{"compound": "cubic PtAl(110) with a tetragonal Sn(110) overlayer, coincidence cell 2", "method": "r²SCAN+rVV10", "work of separation W_sep [J m-2]": 2.28, "shortest nearest-neighbor distance across the interface [Å]": 2.64, "contact potential across the interface [eV]": -0.287}
{"compound": "F-43m BN(110) on F-43m SiC(110)", "method": "r²SCAN+rVV10", "work of separation W_sep [J m-2]": 1.74, "shortest nearest-neighbor distance across the interface [Å]": 1.62, "interface dipole potential [eV]": 0.130}
{"compound": "body-centered cubic Nb(110) with a cubic MgAu(110) overlayer", "method": "r²SCAN+rVV10", "work of separation W_sep [J m-2]": 3.24, "shortest nearest-neighbor distance across the interface [Å]": 2.82, "contact potential across the interface [eV]": -0.522}
{"compound": "Fm-3m Al(111) on R-3m CdCl2(0001)", "method": "r²SCAN+rVV10", "remark": "this method failed a lab check: work of separation", "work of separation W_sep [J m-2]": 0.230}
{"compound": "B2 SmRh(110) with a β-MoTe2(001) overlayer", "method": "r²SCAN+rVV10", "work of separation W_sep [J m-2]": 1.43, "shortest nearest-neighbor distance across the interface [Å]": 2.64, "contact potential across the interface [eV]": 1.24}
{"compound": "P63/mmc Ta2GaC(0001) on P-4m2 HgCdTe2(100) [zincblende (110)]", "method": "r²SCAN+rVV10", "remark": "this method failed a lab check: work of separation", "work of separation W_sep [J m-2]": 2.36}
{"compound": "Pb(111) coating on NaTaO3(001) (orthorhombic perovskite structure)", "method": "r²SCAN+rVV10", "remark": "this method failed a lab check: a work of adhesion's change between two substrates", "work of separation W_sep [J m-2]": 0.39, "work of adhesion Wad (at most 2γ_metal) [J m-2]": 0.39, "wetting angle θ [°]": 99}
{"compound": "orthorhombic SrSi6N8(100) with a cubic TiN(100) overlayer", "method": "r²SCAN+rVV10", "remark": "this method failed a lab check: work of separation", "work of separation W_sep [J m-2]": 1.62}
{"compound": "F-43m SiGe(110) on I-42d ZnSiAs2(110)", "method": "r²SCAN+rVV10", "ideal work of separation [J m-2]": 2.36, "distance between the closest film and substrate atoms [Å]": 2.36}
{"compound": "I41/amd Sn(110) on Fddd TiSi2(010), fit 4", "method": "r²SCAN+rVV10", "work of separation W_sep [J m-2]": 1.74, "shortest nearest-neighbor distance across the interface [Å]": 2.77, "contact potential across the interface [eV]": 0.183}
{"compound": "cubic CaF2(111) with a tetragonal MgF2(110) overlayer, coincidence cell 2", "method": "r²SCAN+rVV10", "work of separation W_sep [J m-2]": 0.732, "shortest nearest-neighbor distance across the interface [Å]": 1.98, "interface dipole potential [eV]": 1.24}
{"compound": "trigonal CaMg2As2(0001) with a rhombohedral Ca2AsI(0001) overlayer", "method": "r²SCAN+rVV10", "work of separation W_sep [J m-2]": 0.22, "shortest nearest-neighbor distance across the interface [Å]": 3.04, "interface dipole potential [eV]": -0.59}
{"compound": "monoclinic La2SiO5(010) with a body-centered cubic Mo(100) overlayer", "method": "r²SCAN+rVV10", "remark": "this method failed a lab check: work of separation", "work of separation W_sep [J m-2]": 1.40}
{"compound": "orthorhombic BiNbO4(010) with a tetragonal Rb2HgO2(110) overlayer", "method": "r²SCAN+rVV10", "work of separation W_sep [J m-2]": 0.463, "shortest nearest-neighbor distance across the interface [Å]": 2.35, "interface dipole potential [eV]": -0.820}
{"compound": "tetragonal Cu2ZnGeSe4(101) with a rhombohedral SrCN2(11-20) overlayer", "method": "r²SCAN+rVV10", "work of separation W_sep [J m-2]": 1.23, "shortest nearest-neighbor distance across the interface [Å]": 1.91, "interface dipole potential [eV]": -2.49}
{"compound": "cubic KBr(100) with a cubic CaF2(111) overlayer", "method": "r²SCAN+rVV10", "work of separation W_sep [J m-2]": 0.236, "shortest nearest-neighbor distance across the interface [Å]": 2.83, "interface dipole potential [eV]": 0.423}
{"compound": "cubic BaSe(100) with a hexagonal BaAgSb(10-10) overlayer", "method": "r²SCAN+rVV10", "work of separation W_sep [J m-2]": 0.631, "shortest nearest-neighbor distance across the interface [Å]": 2.54, "interface dipole potential [eV]": 0.566}
{"compound": "tetragonal BaTiO3(100) with a cubic ScAl3(100) overlayer", "method": "r²SCAN+rVV10", "remark": "this method failed a lab check: work of separation", "work of separation W_sep [J m-2]": 2.37}
{"compound": "pyroxene-type BiGaO3(001) with a rhombohedral Sb(0001) overlayer", "method": "r²SCAN+rVV10", "remark": "this method failed a lab check: work of separation", "work of separation W_sep [J m-2]": 0.373}
{"compound": "monoclinic AlGa3N4(010) [wurtzite (11-20)] with an α-W(110) overlayer", "method": "r²SCAN+rVV10", "remark": "this method failed a lab check: work of separation", "work of separation W_sep [J m-2]": 3.18}
{"compound": "I4/mmm KAgO(110) on Pmc21 AlInN2(010) [wurtzite (10-10)], fit 2", "method": "r²SCAN+rVV10", "work of separation W_sep [J m-2]": 0.962, "shortest nearest-neighbor distance across the interface [Å]": 2.26, "interface dipole potential [eV]": -3.04}
{"compound": "cubic GaAs(111)B with a trigonal MgBr2(0001) overlayer", "method": "r²SCAN+rVV10", "work of separation W_sep [J m-2]": 0.199, "shortest nearest-neighbor distance across the interface [Å]": 2.78, "interface dipole potential [eV]": -0.827}
{"compound": "rhombohedral GeSb2Te4(0001) with a pyrochlore Bi2Ru2O7(111) overlayer", "method": "r²SCAN+rVV10", "remark": "this method failed a lab check: work of separation", "work of separation W_sep [J m-2]": 0.52}
{"compound": "cubic SiC2N4(110) with a tetragonal MgF2(110) overlayer", "method": "r²SCAN+rVV10", "work of separation W_sep [J m-2]": 0.14, "shortest nearest-neighbor distance across the interface [Å]": 2.19, "interface dipole potential [eV]": 2.38}
{"compound": "hexagonal CaIn2P2(10-10) with a cubic TiN(100) overlayer, coincidence cell 2", "method": "r²SCAN+rVV10", "remark": "this method failed a lab check: work of separation", "work of separation W_sep [J m-2]": 0.605}
{"compound": "tetragonal MgF2(101) with a rhombohedral NdAlO3(0001) overlayer", "method": "r²SCAN+rVV10", "work of separation W_sep [J m-2]": 1.49, "shortest nearest-neighbor distance across the interface [Å]": 1.89, "interface dipole potential [eV]": -0.315}
{"compound": "hexagonal WC(11-20) with a hexagonal Ho(10-10) overlayer, coincidence cell 4", "method": "r²SCAN+rVV10", "work of separation W_sep [J m-2]": 3.72, "shortest nearest-neighbor distance across the interface [Å]": 2.18, "contact potential across the interface [eV]": -1.32}
{"compound": "cubic BaS(100) with a cubic ZnTe(110) overlayer", "method": "r²SCAN+rVV10", "work of separation W_sep [J m-2]": 0.32, "shortest nearest-neighbor distance across the interface [Å]": 2.35, "interface dipole potential [eV]": 1.34}
{"compound": "cubic CaTe(100) with a rutile-type IrO2(110) overlayer", "method": "r²SCAN+rVV10", "remark": "this method failed a lab check: work of separation", "work of separation W_sep [J m-2]": 1.31}
{"compound": "cubic LaAlO3(100) with a B1 KF(100) overlayer", "method": "r²SCAN+rVV10", "work of separation W_sep [J m-2]": 1.81, "shortest nearest-neighbor distance across the interface [Å]": 1.90, "interface dipole potential [eV]": -3.10}
{"compound": "P-3m1 PtSe2(0001) on P21/c HfO2(10-1)", "method": "r²SCAN+rVV10", "remark": "this method failed a lab check: work of separation", "work of separation W_sep [J m-2]": 0.497}
{"compound": "P42/mnm MoO2(001) on I-42m Zr3GeO8(001)", "method": "r²SCAN+rVV10", "remark": "this method failed a lab check: work of separation", "work of separation W_sep [J m-2]": 2.86}